At the PBEsol level, CdSe (space group Fm-3m) shows a volume of the unit cell (Z = 4) of 178.2 Å³.
At the MACE-MPA-0 (machine-learned potential) level, YAlCO (space group R-3m) shows a unit cell volume (hexagonal axes, 24 atoms) of 325.9 Å³.
According to PET-OMat-S (machine-learned potential), MnIn4 (space group Im-3m) has a unit cell volume of 237.1 Å³ and a number of formula units Z of 2.
According to BLYP, CuAlO2 (space group I-42d) has a unit-cell volume of 187.2 Å³ and a number of atoms in the cell of 16.
At the optB86b-vdW level, TlBiCl6 (space group C2) shows a conventional cell volume of 472.8 Å³ and a number of atoms in the cell of 16.
According to r2SCAN, NbWMo2Si8 (space group Pmmm) has a conventional cell volume (12 atoms) of 164.1 Å³.
According to PET-OMat-S (machine-learned potential), VCu8 (space group I4/mmm) (remark: not the ground state) has a cell volume (Z = 2) of 218.9 Å³.
According to rev-vdW-DF2, Mo3NbS8 (space group P-6m2) has a unit cell volume (12 atoms) of 217.7 Å³.
At the HSE06 level, Ca3Ga2Hf2SiO12 (space group I41/acd) shows a unit-cell volume of 1981 Å³ and a number of formula units Z of 8.
At the r2SCAN level, TiCoPtAl (space group Pmma) shows a conventional cell volume of 110.0 Å³ and a number of atoms in the cell of 8.
At the r2SCAN level, La5Fe2Cu (space group I4/mcm) shows a volume of the unit cell of 879.0 Å³, a number of formula units Z of 4 and a volume per atom of 27.47 Å³.
At the HSE06 level, GeTe2 (space group I4/mcm) shows a conventional cell volume (12 atoms) of 333.0 Å³.
At the optB88-vdW level, LiZrRhPb (space group F-43m) shows a unit cell volume of 289.2 Å³ and a number of atoms in the cell of 16.
At the PBEsol level, zircon GdVO4 shows a cell volume V (24 atoms) of 325.7 Å³.
At the PET-OMat-S (machine-learned potential) level, KAuTe2 (space group P4/mbm) shows a volume of the conventional unit cell of 280.6 Å³ and a number of formula units Z of 2.
At the HSE06 level, Zn2Ge2P2SbAs (space group P1) shows a unit cell volume of 181.5 Å³, a number of formula units Z of 1 and a volume per atom of 22.69 Å³.
According to PBE, δ-Ni2Al3 (space group P-3m1) has a unit cell volume of 69.40 Å³ and a number of formula units Z of 1.
According to PBEsol, AuAgCu6In4 (space group P3m1) has a cell volume of 187.6 Å³, a number of atoms in the cell of 12 and a volume per atom of 15.63 Å³.
At the PET-OMat-S (machine-learned potential) level, Ta3Ru (space group P4/mmm) shows a unit cell volume (Z = 1) of 68.32 Å³.
At the PBEsol level, MgCa2S3 (space group Immm) shows a unit cell volume (Z = 2) of 249.2 Å³.
According to AM05, Nb2MoO8 (space group Cmm2) has a unit cell volume of 306.1 Å³ and a number of formula units Z of 2.
At the r2SCAN level, NaS (space group P-1) shows a conventional cell volume (4 atoms) of 97.17 Å³.
According to PBE, Al2O3 (space group R3m) has a conventional cell volume (hexagonal axes, Z = 3) of 139.6 Å³.
According to r2SCAN, Pb3Hg2S3Te2 (space group R3m) has a unit cell volume (hexagonal axes) of 817.2 Å³ and a number of atoms in the cell of 30.
According to PBEsol, SrNiGa2 (space group Cmcm) has a volume of the unit cell of 318.1 Å³ and a number of formula units Z of 4.
According to MACE-MPA-0 (machine-learned potential), Ba2Sr2AsSbI2 (space group P2/m) has a volume of the conventional unit cell of 335.2 Å³ and a number of atoms in the cell of 8.
According to r2SCAN, Pd14CuAu (space group Amm2) has a conventional cell volume of 478.4 Å³ and a number of formula units Z of 2.
According to PBE, Ga4SbAs3 (space group P-43m) has a volume of the unit cell of 202.2 Å³ and a number of formula units Z of 1.
According to r2SCAN, TmMoO4 (space group P-1) has a unit cell volume (Z = 2) of 150.6 Å³ and a volume per atom of 12.55 Å³.
According to MACE-MPA-0 (machine-learned potential), Fe3Ge2 (space group R-3m) has a unit cell volume (hexagonal axes) of 406.9 Å³ and a number of formula units Z of 6.
At the SevenNet-0 (machine-learned potential) level, BaSrZrTiO6 (space group Pmm2) shows a cell volume of 139.0 Å³ and a number of formula units Z of 1.
According to HSE06, ilmenite-type ZnSiO3 has a cell volume V (hexagonal axes, Z = 6) of 270.1 Å³ and a volume per atom of 9.004 Å³.